First-principles data

PbPdS (Pca21, No. 29) by PBEsol -> volume of the unit cell (12 atoms) 241.7 Å³, volume per atom 20.14 Å³
SnSrS3 (Cmcm, No. 63) by LDA -> volume of the unit cell 443.1 Å³, number of atoms in the cell 20
LiMgFeO3 (Imm2) by r²SCAN+U -> volume of the unit cell (12 atoms) 108.5 Å³, volume per atom 9.040 Å³
HfZr2Ni3 (P4/mmm) by MS0 -> volume of the unit cell (Z = 1) 95.12 Å³
AgCoSi4 (R-3m, No. 166) by SevenNet-0 (machine-learned potential) (remark: doubtful: it relaxed to a cell whose proportions differ from the given one's by over 8%) -> volume of the unit cell (hexagonal axes) 277.6 Å³, number of formula units Z 3, volume per atom 15.42 Å³
AgPd5Al9 (R3) by PBEsol -> volume of the unit cell (hexagonal axes) 721.2 Å³, number of formula units Z 3
AuIrBa2 (R3m, No. 160) by PET-OMat-S (machine-learned potential) -> volume of the unit cell (hexagonal axes, 12 atoms) 465.0 Å³
delafossite copper(I) chromite by r²SCAN+U -> volume of the unit cell (hexagonal axes, 12 atoms) 130.8 Å³
Si4CSn3 (Pm, No. 6) by PBE -> volume of the unit cell (Z = 1) 187.4 Å³
MnZnO2 (P3m1, No. 156) by r2SCAN -> volume of the unit cell (4 atoms) 49.48 Å³
MoAl2Ba3O9 (P-3m1, No. 164) by PET-OMAD-S (machine-learned potential) -> volume of the unit cell 183.3 Å³, number of atoms in the cell 15, volume per atom 12.22 Å³
Zr4STe7 (P3m1, No. 156) by rVV10 -> volume of the unit cell 366.2 Å³, number of atoms in the cell 12
HgGePAs (I212121) by r2SCAN -> volume of the unit cell 381.5 Å³, number of formula units Z 4
SnMoS4 (R3m) by rVV10 -> volume of the unit cell (hexagonal axes) 373.8 Å³, number of formula units Z 3
SnCa3Ge5P6 (Cm, No. 8) by r2SCAN -> volume of the unit cell (Z = 2) 644.0 Å³
silver lanthanum double tungstate (I-4, No. 82) by r2SCAN -> volume of the unit cell 337.0 Å³, number of formula units Z 2